First-principles data

Crystal; Symmetry; Functional; Remark; Maximum zone-center phonon frequency (no LO-TO splitting) [1/cm]
ordered Ba₂Mg₀.₅Zn₀.₅; P4/mmm, tetragonal; HISS; without LO-TO splitting; 160
ZnAg₂GeTe₄; I-42m, tetragonal; DFT-r2SCAN; without LO-TO splitting; 221
Ca₂AsH; P4/nmm, tetragonal; PET-OMat-S (machine-learned potential); without LO-TO splitting; 1061
ReNb₂ZrS₈; P3m1, trigonal; r2SCAN+D3(BJ); without LO-TO splitting; 408